compound; symmetry; functional; number of 3d electrons per copper atom in filled states; centre of gravity of the occupied Cu 3d states with respect to the Fermi energy [eV]; number of 3d electrons per zinc atom in filled states; centre of gravity of the occupied Zn 3d states with respect to the Fermi energy [eV]; number of 5s electrons per indium atom in filled states; centre of gravity of the occupied In 5s states with respect to the Fermi energy [eV]
Cu-Zn-In compound Cu6Zn6In; Immm; r2SCAN; 9.8; -3.36; 10; -7.73; 1.5; -5.75